Simulation summary

## Ni22Ge7S4 (space group Amm2)
r²SCAN+rVV10 results
volume: 12.8 Å³ per atom

## AgZnTaO4 (space group I-4, No. 82)
MS-B86bl results
volume: 17.3 Å³ per atom